Calculated properties

formula & symmetry & functional & remark & result \\
\hline
LaCr2AlO6 & R3 & HSEsol & not the ground state & cell volume (hexagonal axes, 30 atoms) 313.5 Å³; volume per atom 10.45 Å³ \\
Ti4N4SO & Cm & PBE & - & cell volume 343.4 Å³; number of formula units Z 2 \\
trigonal Mg2PbS3 & No. 164 & r2SCAN+D3(BJ) & - & cell volume 120.3 Å³; number of atoms in the cell 6 \\
rutile tungsten dioxide & - & SOGGA & - & cell volume 65.64 Å³; number of formula units Z 2 \\